{"formula": "hexagonal ZrRh6Ge3P", "sg": "#187", "xc": "r2SCAN", "K0 [GPa]": 218}
{"formula": "tetragonal Ti18TaFeC20", "sg": "#87", "xc": "r2SCAN", "K0 [GPa]": 262}
{"formula": "Cd2SnS2Se", "sg": "P3m1", "xc": "PET-OMat-S (machine-learned potential)", "K0 [GPa]": 58}
{"formula": "Y2PdSn4", "sg": "Amm2", "xc": "r2SCAN", "K0 [GPa]": 72}
{"formula": "VCuGa2", "sg": "P4/mmm", "xc": "PET-OMAD-S (machine-learned potential)", "K0 [GPa]": 136}
{"formula": "orthorhombic Ba4TeSeH4", "sg": "#65", "xc": "SevenNet-0 (machine-learned potential)", "K0 [GPa]": 34}
{"formula": "monoclinic HfZrCoSi2", "sg": "#12", "xc": "r2SCAN", "K0 [GPa]": 167}
{"formula": "tetragonal Sr2Pd3GaSi4", "sg": "#115", "xc": "r2SCAN", "K0 [GPa]": 98}